First-principles data

DFT (PBEsol) run on SnIr (R-3m, rhombohedral) finished: volume of the unit cell (hexagonal axes, Z = 3) = 105.4 Å³
DFT (r2SCAN) run on InBe2Si2N5 (C2, monoclinic) finished: volume of the unit cell (Z = 2) = 190.6 Å³, volume per atom = 9.530 Å³
DFT (r2SCAN) run on Pd9TaTi6 (Fmmm, orthorhombic) finished: volume of the unit cell = 3999 Å³, number of atoms in the cell = 256
DFT (PBEsol) run on Ga4P2AsSb (Cm, monoclinic) finished: volume of the unit cell (16 atoms) = 363.1 Å³, volume per atom = 22.70 Å³